DFT results

With HISS, we obtain for Hf₂RhAu₃ in P4mm an atomic volume of 17.7 A^3/atom.
With r2SCAN with HSE06 band edges, we obtain for Fᵢ in cubic gallium(III) arsenide (under the most favorable growth conditions for the defect) (remark: further charges may be stable) a midgap formation energy of 1.33 eV.
Calculations on Ce₂InS₅ in Pbam with r2SCAN yield a Ce 5d projected DOS at the Fermi level (states/eV per Ce atom) of 0.052, a Ce 4f projected DOS at the Fermi level (states/eV per Ce atom) of 3.20, an In 5s projected DOS at the Fermi level (states/eV per In atom) of 0.007, an In 5p projected DOS at the Fermi level (states/eV per In atom) of 0.007 and a S 3p projected DOS at the Fermi level (states/eV per S atom) of 0.028.
Calculations on BiSb₂Te₄ in R3̄m with r2SCAN+rVV10 yield an average atomic basin volume of bismuth from Bader analysis of 28.3 Å³, an average atomic basin volume of antimony from Bader analysis of 27.8 Å³ and an average atomic basin volume of tellurium from Bader analysis of 36.4 Å³.
With r2SCAN, we obtain for Ta₂Se in P4/nmm an intraband plasma frequency Ω_p of 2.7 eV, a root-mean-square Fermi velocity of 0.27 ×10⁶ m/s, a ħω_ln of 11 meV, a coupling-weighted RMS phonon energy of 13 meV, an Eliashberg function moment 2∫ω α²F(ω) dω of 200 meV² and a median phonon energy weighted by α²F(ω)/ω of 11 meV.
With r2SCAN with HSE06 band edges, we obtain for C_N in Ca₄TiN₄ in P1̄ (2i Wyckoff site with reduced coordinates (0.12, 0.17, 0.57)) a (0/+1) level relative to the valence band maximum of 0.65 eV, a (0/+1) level's depth below the conduction band minimum of 1.83 eV, a (-1/0) level relative to the valence band maximum of 1.36 eV and a (-1/0) level's depth below the conduction band minimum of 1.13 eV.
With r2SCAN, we obtain for La₈AgAu₂ in C2/m an elastic stiffness constant C44 of 21.9 GPa, an elastic stiffness constant C55 of 11.5 GPa, an elastic stiffness constant C66 of 20.0 GPa, an elastic stiffness constant C15 of -1.1 GPa, an elastic stiffness constant C25 of -2.9 GPa and an elastic stiffness constant C35 of -4.6 GPa.
Calculations on hexagonal WS₂(0001) covered by monoclinic AlWO₄(201̄) with r2SCAN+rVV10 with HSE06 band edges yield a valence band step from WS₂ to AlWO₄ of -1.62 eV and a conduction band step from WS₂ to AlWO₄ of -0.80 eV.
With r2SCAN+rVV10, we obtain for Na₃AcSc₂Te₆ in C2/m an average net Bader charge per Na atom of 0.85 e, an average net Bader charge per Sc atom of 1.73 e, an average net Bader charge per Ac atom of 1.89 e and an average net Bader charge per Te atom of -1.32 e.
With HSE06, we obtain for SnVSbO6 in P-31c a calculated lowest direct bandgap of 1.99 eV and a calculated SOC-corrected band gap of 2.00 eV.
With r2SCAN, we obtain for Ni8Pt2Sn in C2/m a ΔH_f of -0.07 eV per atom.
Calculations on RbCrMo₂O₈ in P3̄m1 with r2SCAN+U yield a number of electrons in occupied 2p states per O atom of 4.8 and an occupied O 2p band center relative to the valence band maximum of -2.85 eV.
With Boltzmann equation in PET-MAD, on a structure that the potential relaxed and DFT didn't, we obtain for NaTlS in Pnma (temperature: 300) an off-diagonal fraction κ_OD/κ_L at 300 K (phonon Boltzmann transport, MLFF) of 31.94 %, a τ_4ph⁻¹/τ_tot⁻¹ for heat-carrying phonons at T = 300 K (machine-learned potential, Boltzmann equation) of 16.6 %, a MFP below which phonons contribute 50% of κ_lat at 300 K (ML potential, BTE) of 5.1 nm, a BTE-calculated a-axis lattice thermal conductivity κ_L at T = 300 K using a machine learning potential (MLP) of 0.83 W/(m K), a lattice thermal conductivity along the b axis at 300 K from the Boltzmann transport equation with a machine-learning potential of 0.83 W/(m K) and a lattice contribution to the c-axis thermal conductivity at 300 K from Boltzmann transport theory with a machine learning potential (MLP) of 0.76 W/(m K).
With r2SCAN, we obtain for Mg3GaAl in Immm an atomic volume of 20.2 A^3/atom.
Calculations on v_Zn⁰ (site 3 of 5) in ordered Mg₀.₂₅Hg₀.₁₂₅Zn₀.₆₂₅S in P3m1 (64-atom supercell, elemental reference states) with mBEEF (remark: doubtful: it includes the strain energy of another functional's geometry) yield a formation energy E_f of 4.40 eV.
With r2SCAN+rVV10, we obtain for AgIrCl₆ in C2 (at a temperature of 300 K) a force from third-order IFCs as % of that from second-order IFCs at classical thermal displacements of 19, a 4ph percentage of the scattering rate of heat-carrying modes of 12 and a Wigner coherence term as a percentage of total κ_L of 10.
Calculations on Sr₂CoNpO₆ in P2₁/c with r2SCAN+U shifted to the HSE06 gap yield a direct-transition absorption onset at α = 1 × 10⁴ cm⁻¹ of 3.47 eV, a calculated excess of the optical onset over the energy gap of 0.42 eV, a direct-transition absorption onset at α = 10 × 10⁴ cm⁻¹ of 3.56 eV, a direct absorption coefficient at 589 nm of 0.00 per μm and a theoretical maximum power conversion efficiency of a 0.5 μm thick solar cell from direct absorption of 1.3 %.
With r2SCAN+rVV10 with independent particles and HSE06's gap, where absorption reaches 1 per μm, we obtain for NaCl-type calcium selenide (cell and ions relaxed in r2SCAN+rVV10) (remark: by direct transitions alone, 1.05 eV above the indirect gap) a calculated optical gap of 4.01 eV. Experimentally, it has a band gap of 3.85 eV (NaCl type, single crystal, 2 K, indirect, X conduction band to Gamma valence band).
Calculations on electron carriers in La₃CuSnSe₇ in P6₃ with r2SCAN+SOC yield a maximum S²σ/τ at 300 K of 8.3 ×10¹⁰ W/(m K² s), a maximum S²σ/τ at 600 K of 17 ×10¹⁰ W/(m K² s) and a maximum S²σ/τ at 900 K of 20 ×10¹⁰ W/(m K² s).
With r2SCAN+rVV10 shifted to the HSE06 gap, we obtain for Cs3RbK2As2 in P3m1 a calculated excess of the optical onset over the energy gap of 0.38 eV, a direct-transition absorption onset at α = 10 × 10⁴ cm⁻¹ of 1.65 eV, a direct absorption coefficient at 589 nm of 40 per μm and a theoretical maximum power conversion efficiency of a 0.5 μm thick solar cell from direct absorption of 15.3 %.
Calculations on the (Ta_Hf–Al_Hf) defect complex in o-hafnium dioxide in Pca2₁ with r2SCAN (remark: some electrons of Al_Hf–Ta_Hf(-5) may be the host's own; Al_Hf–Ta_Hf(-5) may not be converged; some electrons of Al_Hf–Ta_Hf(-6) may be the host's own; Al_Hf–Ta_Hf(-6) may not be converged) yield a (-6/-5) level relative to the valence band maximum of 4.87 eV.
With HSE06, we obtain for Fe₅Al₃ in Im3̄m (remark: without LO-TO splitting) an ω_max(Γ) of 352 cm⁻¹.
With r2SCAN+rVV10, we obtain for rhombohedral IrF₃(011̄2) with a rhombohedral GaF₃(011̄2) overlayer a work of separation of 2.20 J/m^2, a minimum interfacial distance of 1.89 angstrom and an interface dipole Δ of 0.505 eV.
With rev-vdW-DF2, we obtain for Ta5S8 in C2/m (+0.8% biaxial strain in the (100) plane) an atomic volume of 18.1 A^3/atom.
Calculations on BaZnSi₃ in I4̄m2 with PBEsol yield a bulk resistivity at room temperature of 30.3 uOhm cm.
With r2SCAN, we obtain for Pd5B2 in C2/c a percent change in lattice parameter a per 1% change in volume of 0.43, an axial strain ε_b (%) at a volume strain of 1% of 0.26 and a percent c-axis strain at 1% volumetric strain of 0.31.
With r2SCAN, we obtain for BaScS₂F in P4/mmm a hull distance of 0.0 meV/atom, a crystal binding energy relative to isolated atoms of 5.47 eV per atom and a density of 4.07 g/cm3.
Calculations on GeTe2 in P21/c with r2SCAN+D3(BJ) yield a shortest center-to-vertex distance in the Ge coordination polyhedron of 2.595 angstrom and a longest Ge–X distance (X = first-shell neighbor) of 2.616 angstrom.
Calculations on Sn2VF6 in C2/m with r2SCAN+U+rVV10 shifted to the HSE06 gap yield a calculated excess of the optical onset over the energy gap of 0.37 eV, a direct-transition absorption onset at α = 10 × 10⁴ cm⁻¹ of 5.41 eV, a direct absorption coefficient at 589 nm of 0.00 per μm and a theoretical maximum power conversion efficiency of a 0.5 μm thick solar cell from direct absorption of 9.1 %.
With r2SCAN, we obtain for LaAu₅ in P6/mmm a worst-axis resistivity scaling figure of merit ρ_0 × λ of 25.2 ×10⁻¹⁶ Ω m².
With vdW-DF, we obtain for Hg2Zn2Se3Te in C2 a ΔH_f of -0.46 eV per atom.
With PBEsol, we obtain for IrRh₃Cu₃ in P6₃/m a DOS near E_F (about ±0.4 eV) of 1.030 states/eV per atom, a Hill shear modulus of 83.52 GPa, an E_VRH of 224.9 GPa, an elastic stiffness constant C11 of 380.9 GPa, an elastic stiffness constant C12 of 193.1 GPa and an elastic stiffness constant C13 of 163.9 GPa.